DFT results

We ran r²SCAN+rVV10 with HSE06 band edges on Cmcm ZrGe2(021) on C2/c ZnSiO3(010) (remark: this method failed a lab check: a barrier's change between two metals on one substrate) and found that its Schottky barrier height for electrons is 1.47 eV and its Schottky barrier height for holes is 4.08 eV.

When tetragonal intermetallic LaMg9Pt2 (I41/amd) is calculated with DFT (r2SCAN), the Bader partial charge averaged over La sites is 1.20 e and the Bader partial charge averaged over Pt sites is -4.93 e.

We ran hybrid DFT (HSE06) on a La_Ba center in monoclinic Ba2TiO4 (barium titanium oxide) (P21/c) (site 4e at 0.03 -0.0 0.3) and found that its zero-phonon transition energy for hole capture by the q = 0 defect is 5.09 eV, its lattice reorganization energy λ (h⁺ capture, initial q = 0) is 1.50 eV, its mean phonon energy of the q → q + 1 hole-capture transition with q = 0 is 63 meV, its lower bound on the Huang–Rhys factor S for hole capture in charge state 0 is 24.0, its classical hole capture barrier (q = 0) is 2.14 eV and its luminescence band maximum for radiative capture of a hole by the defect with charge 0 is 3.59 eV.

We ran DFT (r2SCAN) on Pr2Ta2O7Cl2 (C2/m) (at 600 K) and found that its median free path ℓ of the phonons that carry heat is 11 nm, its κ-weighted median phonon speed is 2.7 km s⁻¹ and its median relaxation time of heat-carrying phonons is 3.7 ps.

When W3Mn on amorphous HfO2 is calculated with DFT (r2SCAN) (remark: a learned potential made the glass), the workfunction of the detached gate metal is 4.24 eV and the unrelaxed work of adhesion is 2.98 J/m^2.

When tetragonal intermetallic TaZnAl2 (I-4m2) is calculated with optB86b-vdW, the lowest zone-center optical phonon frequency (negative if imaginary) is 130.1 cm⁻¹.

When AgBi8Sc7(BO3)16 (P1) is calculated with r²SCANh, the volume per atom is 11 Å3/atom.

When La3Ni2Rh2Ge4 (Immm) is calculated with DFT (r2SCAN), the imaginary part of the interband dielectric function at 0.5 eV is 46, the imaginary part of the interband dielectric function at 0.75 eV is 48, the imaginary part of the interband dielectric function at 1 eV is 30, the imaginary part of the interband dielectric function at 1.25 eV is 21, the imaginary part of the interband dielectric function at 1.5 eV is 19 and the imaginary part of the interband dielectric function at 2 eV is 15.